Computed values

Pb₃SnTe₄ (space group Pm3̄m), Sn 3d XPS peak, reference: white tin, in space group 141
functional: r2SCAN
core-level shift excluding final-state screening: 0.61 eV

La₄Ga₆O₁₅ (space group Ima2), La 3d XPS peak, reference: fcc lanthanum, in space group 225
functional: r2SCAN
core-level shift excluding final-state screening: -2.89 eV